Computed values

Ir1 O6 Rb1 Te1 (P312)
functional: DFT-r2SCAN
E above hull: 19 meV atom⁻¹
energy of cohesion: 4.18 eV per atom
crystal density: 5.53 g/cc
formation energy per atom including spin-orbit coupling: -1.161 eV per atom

Ta2W2O11 (R-3m), Ta and W on each other's sites, charge: 0
functional: r2SCAN+rVV10
formation energy of a close antisite pair: 1.31 eV

In1 Pa1 Pb2 (P4/mmm)
functional: DFT-r2SCAN
Pa spin moment magnitude (with SOC): 0.98 μB

fluorcaphite (SrCa4(PO4)3F)
functional: DFT-r2SCAN
square root of the per-axis mean-square displacement (MSD) of Sr at 298 K: 0.078 Å
square root of the per-axis mean-square displacement (MSD) of Ca at 298 K: 0.088 Å
square root of the per-axis mean-square displacement (MSD) of P at 298 K: 0.070 Å
square root of the per-axis mean-square displacement (MSD) of O at 298 K: 0.100 Å
square root of the per-axis mean-square displacement (MSD) of F at 298 K: 0.124 Å

B2 Ba2 Cl1 Ho1 O6 (P21/m), Vac_Cl defect, in the growth that favours it most
functional: r2SCAN with HSE06 band edges
formation energy for E_F in the middle of the band gap: -0.03 eV

Ag1 Ba1 La1 Se3 (Cmcm)
functional: r2SCAN+rVV10 shifted to the HSE06 gap
index of refraction for a-polarized light (589 nm): 2.78
refractive index n_b at 589 nm: 2.71
n_c(589 nm): 2.73

Fe1 Ge1 N2 (P63/mmc)
functional: PBEsol+DMFT
largest paramagnetic-state d-shell local moment at long times: 1.711 μB
maximum equal-time d-shell moment: 2.289 μB

a-SiN0.316 (density 2.488 g/cm³)
functional: r2SCAN+rVV10
remark: a learned potential made the glass
c_v (harmonic, 100 K): 0.251 J g⁻¹ K⁻¹
c_v (harmonic, 150 K): 0.417 J g⁻¹ K⁻¹
c_v (harmonic, 200 K): 0.549 J g⁻¹ K⁻¹
c_v (harmonic, 250 K): 0.648 J g⁻¹ K⁻¹
c_v (harmonic, 300 K): 0.722 J g⁻¹ K⁻¹
c_v (harmonic, 400 K): 0.819 J g⁻¹ K⁻¹

chalcopyrite Ga2AsP (I-42d), As on Ga's site
functional: r2SCAN with HSE06 band edges
charge-state transition level (−1/−2) referenced to the VBM: 2.02 eV
charge-state transition level (−1/−2) under the CBM: 0.04 eV

Rb1 Si1 (I41/acd)
functional: DFT-r2SCAN
modulus of elasticity in shear: 10.0 GPa
tensile modulus: 25.1 GPa
Poisson's coefficient ν: 0.26
crystal density: 2.81 g/cc
bulk modulus: 17.1 GPa
A_U: 0.07

Ca3 N3 Ta1 (Cmcm)
functional: DFT-r2SCAN
Ca-projected mean phonon frequency: 206 cm⁻¹
Ta-projected mean phonon frequency: 159 cm⁻¹
N-projected mean phonon frequency: 430 cm⁻¹

H3 In2 O9 P3 (P63/m)
functional: DFT-r2SCAN
bulk modulus: 20 GPa